Simulation summary

According to DFT-r2SCAN, AgTi2(PO4)3 in R-3c has an a-axis CTE at 300 K of -6.2 ppm/K, an αb (300 K) of -6.2 ppm/K and a lattice thermal expansion coefficient (1/c)(dc/dT) at 300 K of 12.9 ppm/K.
At the DFT-r2SCAN level, ZrCuSi in Pnma shows an a-axis CTE at 300 K of 10.5 ppm/K, an αb (300 K) of 6.8 ppm/K and a lattice thermal expansion coefficient (1/c)(dc/dT) at 300 K of 11.0 ppm/K.
According to DFT-r2SCAN, CaAl2Si2 in P-3m1 has an a-axis CTE at 300 K of 8.5 ppm/K, an αb (300 K) of 8.5 ppm/K and a lattice thermal expansion coefficient (1/c)(dc/dT) at 300 K of 15.2 ppm/K.
According to DFT-r2SCAN, CoGe2 in Cmce has an a-axis CTE at 300 K of 15.5 ppm/K, an αb (300 K) of 11.4 ppm/K and a lattice thermal expansion coefficient (1/c)(dc/dT) at 300 K of 11.1 ppm/K.
At the DFT-r2SCAN level, TiCrP in P-62m shows an a-axis CTE at 300 K of 5.8 ppm/K, an αb (300 K) of 5.8 ppm/K and a lattice thermal expansion coefficient (1/c)(dc/dT) at 300 K of 21.0 ppm/K.
According to DFT-r2SCAN, Hf2Ge in I4/mcm has an a-axis CTE at 300 K of 5.9 ppm/K, an αb (300 K) of 5.9 ppm/K and a lattice thermal expansion coefficient (1/c)(dc/dT) at 300 K of 11.1 ppm/K.
According to DFT-r2SCAN, Cu2In2O5 in Pna21 has an a-axis CTE at 300 K of 4.9 ppm/K, an αb (300 K) of 6.0 ppm/K and a lattice thermal expansion coefficient (1/c)(dc/dT) at 300 K of 6.6 ppm/K.
According to DFT-r2SCAN, Ag2GeS3 in Cmc21 has an a-axis CTE at 300 K of 8.2 ppm/K, an αb (300 K) of 22.0 ppm/K and a lattice thermal expansion coefficient (1/c)(dc/dT) at 300 K of -9.8 ppm/K.